Task: estimate the r2SCAN result for Na3NbO4 in P4122.
Answer: energy gain on self-trapping of an excess electron 0.81 eV, depth of the electron polaron state below the conduction band minimum 1.96 eV and depth of the self-trapped electron level on Nb 1.96 eV

Q: What does r2SCAN give for CaY2Te4 in #10 (remark: no self-trapped carrier was found)?
A: The energy gain on self-trapping of an excess electron is 0.00 eV and the self-trapping energy EST of an electron polaron on a metal or metalloid atom is 0.00 eV.